Q: What does LDA give for orthorhombic InGaB₂As₄ in Amm2?
A: The softest optical mode frequency at q = 0 (negative if unstable) is 48.59 cm⁻¹.

Task: estimate the r2SCAN result for cubic RbKBi₂O₆ in Fm3̄m.
Answer: total magnetic moment per atom 0.00 μB/atom

Task: estimate the HSE06+D3 result for monoclinic In₂TeS₄ in C2/m (-2.25% biaxial strain in the (001) plane).
Answer: calculated minimum direct band gap 2.126 eV

Task: estimate the PET-MAD-S 1.6 (machine-learned potential) result for LiCuAlGaSe4 in I-4.
Answer: shear modulus (VRH average) 24.25 GPa, modulus of elasticity (Hill average) 62.98 GPa, maximum zone-centre phonon frequency ω_max of the modelled cell 381.8 cm⁻¹, enthalpy of mixing ΔH_mix from the I4̄2m end members LiCuAl₂Se₄ and LiCuGa₂Se₄ 0.804 meV atom⁻¹, Poisson's ratio ν_H in the Hill approximation 0.299 and longitudinal sound velocity v_l (polycrystalline) 4.332 km s⁻¹